DFT results

r2SCAN gives MgLaNi₂S₆ in Fm3̄m a unit cell volume (Z = 4) of 733.4 Å³.